First-principles data

Task: estimate the DFT (PBE) result for copper aluminate spinel.
Answer: unit cell volume 544.9 Å³ and number of formula units Z 8

Q: What does PET-OMAD-S (machine-learned potential) give for zinc diphosphide (ZnP2) (space group R3m)?
A: The unit cell volume (hexagonal axes, Z = 3) is 140.8 Å³ and the volume per atom is 15.65 Å³.

Q: What does hybrid DFT (HSE06) give for RaCu2Cl6 (radium copper chloride) (space group Immm) (remark: doubtful: it relaxed to a cell whose proportions differ from the given one's by over 8%)?
A: The unit cell volume is 467.1 Å³, the number of atoms in the cell is 18 and the volume per atom is 25.95 Å³.

Q: What does vdW-DF3-opt1 give for ZnCuO2 (space group P4/mmm)?
A: The unit cell volume is 37.91 Å³, the number of formula units Z is 1 and the volume per atom is 9.477 Å³.

Task: estimate the DFT (r2SCAN) result for Sc18Zr6TaAl15C32 (space group Cm).
Answer: unit cell volume (144 atoms) 1787 Å³ and volume per atom 12.41 Å³

Q: What does DFT (r2SCAN) give for KCdCl2Br (space group P4/mmm)?
A: The unit cell volume is 148.1 Å³ and the number of formula units Z is 1.

Task: estimate the DFT (r2SCAN) result for ordered In0.5Ga2.5BO6 (space group P2_1/m).
Answer: unit cell volume (40 atoms) 382.8 Å³

Q: What does DFT (r2SCAN) give for cubic SrTiO3 (space group Pm-3m)?
A: The unit cell volume (5 atoms) is 59.93 Å³.

Q: What does DFT (r2SCAN) give for Ti3B3N (space group Cmcm)?
A: The unit cell volume (Z = 4) is 263.5 Å³.

Task: estimate the DFT (r2SCAN) result for CaHgAs (calcium mercury arsenide) (space group P-1).
Answer: unit cell volume 154.2 Å³, number of formula units Z 2 and volume per atom 25.70 Å³

Task: estimate the HISS result for LuScV2O8 (lutetium scandium vanadium oxide) (space group I-4m2).
Answer: unit cell volume (Z = 2) 290.4 Å³ and volume per atom 12.10 Å³

Task: estimate the DFT (LDA) result for WSiC2 (space group P3m1).
Answer: unit cell volume 90.90 Å³ and number of formula units Z 2

Task: estimate the DFT (r2SCAN) result for TaCuCoAl (space group P4mm).
Answer: unit cell volume (4 atoms) 52.54 Å³ and volume per atom 13.13 Å³

Q: What does DFT (PBEsol) give for Mg2CdZn3S6 (space group P3m1)?
A: The unit cell volume is 203.7 Å³, the number of atoms in the cell is 12 and the volume per atom is 16.98 Å³.

Task: estimate the SG4 result for TaWSi2C4 (space group P3m1).
Answer: unit cell volume (Z = 1) 93.59 Å³

Q: What does DFT (r2SCAN) give for Ba2Sc2O5 (space group P4/mbm)?
A: The unit cell volume (Z = 4) is 564.8 Å³.

Task: estimate the DFT (r2SCAN) result for Mg3Mn2Ti5N10 (magnesium manganese titanium nitride) (space group P-1).
Answer: unit cell volume (Z = 1) 197.2 Å³

Task: estimate the DFT (PBE) result for C54-titanium disilicide.
Answer: unit cell volume 340.3 Å³, number of atoms in the cell 24 and volume per atom 14.18 Å³

Task: estimate the r2SCAN+rVV10 result for NaCaSb (sodium calcium antimonide) (space group Pnma).
Answer: unit cell volume (12 atoms) 344.4 Å³ and volume per atom 28.70 Å³

Q: What does DFT (PBEsol) give for palmierite-type Ba3Nb2O8 (space group R-3m)?
A: The unit cell volume (hexagonal axes, Z = 3) is 662.2 Å³.

Q: What does r2SCAN+rVV10 give for Ba2MgCl6 (barium magnesium chloride) (space group Fm-3m)?
A: The unit cell volume is 897.1 Å³ and the number of atoms in the cell is 36.

Q: What does r2SCAN+rVV10 give for Cs6OI2 (space group Fm-3m)?
A: The unit cell volume (36 atoms) is 1933 Å³ and the volume per atom is 53.69 Å³.

Task: estimate the SevenNet-l3i5+D3(BJ) (machine-learned potential) result for AgH4SbO4 (space group P2/m).
Answer: unit cell volume (10 atoms) 105.3 Å³

Q: What does DFT (PBEsol) give for Au2MnSnS4 (gold manganese tin sulfide) (space group I-42m)?
A: The unit cell volume (Z = 2) is 357.7 Å³.

Q: What does DFT (PBEsol) give for NaLiMgCl4 (sodium lithium magnesium chloride) (space group P2/m)?
A: The unit cell volume is 150.0 Å³ and the number of atoms in the cell is 7.

Task: estimate the DFT (r2SCAN) result for Li3MnCuAs2 (lithium manganese copper arsenide) (space group Pnma).
Answer: unit cell volume 458.1 Å³ and number of atoms in the cell 28

Task: estimate the DFT (PBEsol) result for BeHg3Te4 (beryllium mercury telluride) (space group I-42m).
Answer: unit cell volume (16 atoms) 491.9 Å³

Task: estimate the PET-OMat-S+D3(BJ) (machine-learned potential) result for TiBr2I2 (space group Cmmm).
Answer: unit cell volume (Z = 2) 314.7 Å³

Task: estimate the DFT (r2SCAN) result for HgPb3Se4 (mercury lead selenide) (space group P-43m).
Answer: unit cell volume 298.1 Å³ and number of atoms in the cell 8

Q: What does r2SCAN+rVV10 give for intermetallic Ti3Ag (space group Pm-3m)?
A: The unit cell volume is 68.68 Å³ and the number of atoms in the cell is 4.

Task: estimate the WC result for cubic perovskite SrNbO3 (space group Pm-3m).
Answer: unit cell volume (5 atoms) 65.32 Å³ and volume per atom 13.06 Å³

Q: What does DFT (PBE) give for ordered Cd0.25Zn0.75O (space group Amm2)?
A: The unit cell volume (16 atoms) is 225.6 Å³.